Cu2In3PtSc3 (P-62m, #189) | r2SCAN | unscreened plasma energy of free electrons: 3.48 eV | least unscreened plasma energy over polarisations: 2.40 eV | lowest plasmon: 11.63 eV | plasmonic quality −ε1/ε2 at 633 nm: 0.13 | sunlight absorbed by an opaque piece: 44 % | daylight through a 10 nm film: 27 %
GeP3 (R-3m, #166) | r2SCAN | unscreened plasma energy of free electrons: 4.33 eV | least unscreened plasma energy over polarisations: 3.86 eV | sunlight absorbed by an opaque piece: 52 % | daylight through a 10 nm film: 34 % | width of hyperbolic range: 0.00 eV | mean interband ε2 from 800 to 2500 nm: 21
Cu2In2NiPdTi2 (P-4m2, #115) | r2SCAN | unscreened plasma energy of free electrons: 3.12 eV | least unscreened plasma energy over polarisations: 3.05 eV | lowest plasmon: 13.50 eV | sunlight absorbed by an opaque piece: 49 % | daylight through a 10 nm film: 30 % | width of hyperbolic range: 0.00 eV
Ca2InPSb (P21/m, #11) | r2SCAN+rVV10 | unscreened plasma energy of free electrons: 4.06 eV | least unscreened plasma energy over polarisations: 0.73 eV | lowest plasmon: 13.42 eV | sunlight absorbed by an opaque piece: 49 % | width of hyperbolic range: 0.31 eV
CmSi2 (I41/amd) | r2SCAN | unscreened plasma energy of free electrons: 3.97 eV | least unscreened plasma energy over polarisations: 3.59 eV | lowest plasmon: 16.04 eV | plasmonic quality −ε1/ε2 at 633 nm: 0.31 | sunlight absorbed by an opaque piece: 37 % | daylight through a 10 nm film: 27 %
Al3Zn2Zr3 (Cmcm, #63) | r2SCAN | unscreened plasma energy of free electrons: 2.66 eV | least unscreened plasma energy over polarisations: 2.48 eV | lowest plasmon: 15.51 eV | sunlight absorbed by an opaque piece: 46 % | daylight through a 10 nm film: 30 % | width of hyperbolic range: 0.00 eV
GeNbPt2 (Pmma, #51) | r2SCAN | unscreened plasma energy of free electrons: 4.41 eV | least unscreened plasma energy over polarisations: 3.47 eV | lowest plasmon: 12.80 eV | plasmonic quality −ε1/ε2 at 633 nm: 0.08 | sunlight absorbed by an opaque piece: 40 % | daylight through a 10 nm film: 21 %
Sc3Ni2Cu (P4/mmm) | r2SCAN | unscreened plasma energy of free electrons: 5.84 eV | least unscreened plasma energy over polarisations: 5.00 eV | lowest plasmon: 13.80 eV | plasmonic quality −ε1/ε2 at 633 nm: 0.16 | sunlight absorbed by an opaque piece: 40 % | daylight through a 10 nm film: 50 %
Tl3Pb4 (I4/mmm) | r2SCAN | unscreened plasma energy of free electrons: 6.77 eV | least unscreened plasma energy over polarisations: 6.04 eV | lowest plasmon: 11.09 eV | plasmonic quality −ε1/ε2 at 633 nm: 0.54 | sunlight absorbed by an opaque piece: 24 % | daylight through a 10 nm film: 15 %
AlMgZn (P-62m, #189) | r2SCAN | unscreened plasma energy of free electrons: 6.84 eV | least unscreened plasma energy over polarisations: 6.63 eV | lowest plasmon: 13.14 eV | plasmonic quality −ε1/ε2 at 633 nm: 0.88 | sunlight absorbed by an opaque piece: 22 % | daylight through a 10 nm film: 14 %
Ag6Au5Bi (Cmmm, #65) | r2SCAN | unscreened plasma energy of free electrons: 5.71 eV | least unscreened plasma energy over polarisations: 5.04 eV | plasmonic quality −ε1/ε2 at 633 nm: 1.7 | sunlight absorbed by an opaque piece: 21 % | daylight through a 10 nm film: 34 % | width of hyperbolic range: 0.00 eV
Ge2NbSc2Ta (P-4m2, #115) | r2SCAN | unscreened plasma energy of free electrons: 3.44 eV | least unscreened plasma energy over polarisations: 2.52 eV | lowest plasmon: 17.53 eV | sunlight absorbed by an opaque piece: 48 % | daylight through a 10 nm film: 23 % | width of hyperbolic range: 0.00 eV
AgGa5 (Cmmm, #65) | r2SCAN | unscreened plasma energy of free electrons: 10.05 eV | least unscreened plasma energy over polarisations: 9.67 eV | lowest plasmon: 13.59 eV | plasmonic quality −ε1/ε2 at 633 nm: 2.1 | sunlight absorbed by an opaque piece: 11 % | daylight through a 10 nm film: 10 %
Fe7Ge (I4/mmm, #139) | r2SCAN | unscreened plasma energy of free electrons: 4.98 eV | least unscreened plasma energy over polarisations: 4.68 eV | lowest plasmon: 18.47 eV | plasmonic quality −ε1/ε2 at 633 nm: 0.29 | sunlight absorbed by an opaque piece: 36 % | daylight through a 10 nm film: 23 %
CuRh3Sr2Zn4 (P-4m2, #115) | r2SCAN | unscreened plasma energy of free electrons: 3.83 eV | least unscreened plasma energy over polarisations: 3.45 eV | lowest plasmon: 11.32 eV | plasmonic quality −ε1/ε2 at 633 nm: 0.32 | sunlight absorbed by an opaque piece: 38 % | daylight through a 10 nm film: 29 %
Al4Au3SnY2 (P-4m2, #115) | r2SCAN | unscreened plasma energy of free electrons: 4.87 eV | least unscreened plasma energy over polarisations: 3.27 eV | lowest plasmon: 13.99 eV | sunlight absorbed by an opaque piece: 41 % | daylight through a 10 nm film: 22 % | width of hyperbolic range: 0.00 eV
Co2CrIr (Cmcm, #63) | r2SCAN | unscreened plasma energy of free electrons: 3.93 eV | least unscreened plasma energy over polarisations: 3.57 eV | plasmonic quality −ε1/ε2 at 633 nm: 0.05 | sunlight absorbed by an opaque piece: 33 % | daylight through a 10 nm film: 9 % | width of hyperbolic range: 0.00 eV
Ga3Mg5Sr2 (P-4m2, #115) | r2SCAN | unscreened plasma energy of free electrons: 4.67 eV | least unscreened plasma energy over polarisations: 2.55 eV | lowest plasmon: 11.25 eV | plasmonic quality −ε1/ε2 at 633 nm: 0.17 | sunlight absorbed by an opaque piece: 35 % | daylight through a 10 nm film: 19 %
Se3Zr2 (C2/c, #15) | r2SCAN | unscreened plasma energy of free electrons: 3.99 eV | least unscreened plasma energy over polarisations: 2.42 eV | lowest plasmon: 19.20 eV | sunlight absorbed by an opaque piece: 53 % | daylight through a 10 nm film: 64 % | width of hyperbolic range: 0.33 eV
CuPd4Sc2Sn (R-3m, #166) | r2SCAN | unscreened plasma energy of free electrons: 4.74 eV | least unscreened plasma energy over polarisations: 4.31 eV | lowest plasmon: 12.33 eV | plasmonic quality −ε1/ε2 at 633 nm: 0.33 | sunlight absorbed by an opaque piece: 42 % | daylight through a 10 nm film: 44 %
IrMg2Si2 (C2/m, #12) | r2SCAN | unscreened plasma energy of free electrons: 4.11 eV | least unscreened plasma energy over polarisations: 3.23 eV | lowest plasmon: 17.95 eV | sunlight absorbed by an opaque piece: 48 % | daylight through a 10 nm film: 29 % | width of hyperbolic range: 0.00 eV
Au3Li3Zn2 (Immm, #71) | r2SCAN | unscreened plasma energy of free electrons: 6.78 eV | least unscreened plasma energy over polarisations: 6.23 eV | lowest plasmon: 8.00 eV | plasmonic quality −ε1/ε2 at 633 nm: 1.3 | sunlight absorbed by an opaque piece: 21 % | daylight through a 10 nm film: 29 %
GePd2Sb (Pmc21, #26) | r2SCAN | unscreened plasma energy of free electrons: 5.72 eV | least unscreened plasma energy over polarisations: 4.79 eV | lowest plasmon: 16.08 eV | plasmonic quality −ε1/ε2 at 633 nm: 0.30 | sunlight absorbed by an opaque piece: 36 % | daylight through a 10 nm film: 26 %
GePd5Sb (P4/mmm, #123) | r2SCAN | unscreened plasma energy of free electrons: 4.31 eV | least unscreened plasma energy over polarisations: 4.21 eV | lowest plasmon: 19.90 eV | plasmonic quality −ε1/ε2 at 633 nm: 0.27 | sunlight absorbed by an opaque piece: 39 % | daylight through a 10 nm film: 26 %
Al2IrSr (R3m, #160) | r2SCAN | unscreened plasma energy of free electrons: 4.43 eV | least unscreened plasma energy over polarisations: 1.58 eV | lowest plasmon: 12.86 eV | plasmonic quality −ε1/ε2 at 633 nm: 0.72 | sunlight absorbed by an opaque piece: 42 % | daylight through a 10 nm film: 45 %
Nb2Fe3Ni (P63/mmc) | r2SCAN | unscreened plasma energy of free electrons: 2.02 eV | least unscreened plasma energy over polarisations: 1.26 eV | lowest plasmon: 9.57 eV | plasmonic quality −ε1/ε2 at 633 nm: 0.16 | sunlight absorbed by an opaque piece: 34 % | daylight through a 10 nm film: 13 %
BaLa5P6 (C2/m, #12) | r2SCAN+rVV10 | unscreened plasma energy of free electrons: 2.44 eV | least unscreened plasma energy over polarisations: 2.32 eV | lowest plasmon: 11.35 eV | sunlight absorbed by an opaque piece: 69 % | daylight through a 10 nm film: 55 % | width of hyperbolic range: 0.00 eV
La3Ni2Si2N3 (I4/mmm) | r2SCAN | unscreened plasma energy of free electrons: 3.63 eV | least unscreened plasma energy over polarisations: 1.74 eV | lowest plasmon: 12.75 eV | sunlight absorbed by an opaque piece: 61 % | daylight through a 10 nm film: 51 % | width of hyperbolic range: 0.51 eV
DySe2 (P4/nmm, #129) | r2SCAN | unscreened plasma energy of free electrons: 5.44 eV | least unscreened plasma energy over polarisations: 0.25 eV | lowest plasmon: 18.14 eV | sunlight absorbed by an opaque piece: 48 % | width of hyperbolic range: 1.74 eV
B6Ni12Sr (R-3m, #166) | r2SCAN | unscreened plasma energy of free electrons: 3.24 eV | lowest plasmon: 16.86 eV | plasmonic quality −ε1/ε2 at 633 nm: 0.33 | sunlight absorbed by an opaque piece: 40 % | daylight through a 10 nm film: 28 % | width of hyperbolic range: 0.00 eV
cubic quadruple perovskite CdMn7O12 | r2SCAN+U | unscreened plasma energy of free electrons: 2.85 eV | sunlight absorbed by an opaque piece: 71 % | daylight through a 10 nm film: 74 % | mean interband ε2 from 800 to 2500 nm: 6.4
Ge2PdY3Zn3 (P-62m, #189) | r2SCAN | unscreened plasma energy of free electrons: 2.77 eV | least unscreened plasma energy over polarisations: 2.44 eV | lowest plasmon: 14.32 eV | sunlight absorbed by an opaque piece: 50 % | daylight through a 10 nm film: 25 % | width of hyperbolic range: 0.03 eV